Y2Pt9Cu (P4/mmm)
functional: r²SCAN
states at the Fermi level: 0.88 per eV per atom

Cs2BeAlTiO4(AsO4) (Pc)
functional: r²SCAN
theoretical least direct gap: 4.77 eV
theoretical band gap with spin-orbit coupling: 4.77 eV

Ba2AgAu6Sn (C2/m)
functional: r²SCAN
states at the Fermi level: 0.33 per eV per atom

Mg5Pt4Au (P4/mmm)
functional: r²SCAN
width of hyperbolic range: 0.00 eV
mean interband ε2 from 800 to 2500 nm: 33

C17H18N4S (P-1)
functional: r2SCAN+rVV10
formation energy: 0.01 eV per atom

Hf2ON2 (P2_1/m)
functional: r2SCAN shifted to the HSE06 gap
refractive index at 589 nm (perpendicular to the ab plane): 2.49
refractive index at 589 nm (along b): 2.80
refractive index at 589 nm (along a): 2.96

Hg2GeO4 (Fddd), lithium atom occupying a mercury lattice site (LiHg), μi fixed by the host's decomposition phases
functional: r2SCAN+rVV10 with HSE06 band edges
remark: further charges may be stable
formation energy with Fermi level at valence band top (charge 0): 1.95 eV
formation energy with Fermi level at valence band top (charge -1): 2.81 eV

CuS2O7 (P-1)
functional: r2SCAN and HSE06
highest polar longitudinal frequency: 1381 cm-1